Compound	Space group	Method	C44 [GPa]	C55 [GPa]	C66 [GPa]	C15 [GPa]	C25 [GPa]	C35 [GPa]
N2SiSr	P2_1/c, monoclinic	r2SCAN	40.4	66.2	30.9	7.5	-1.3	-60.3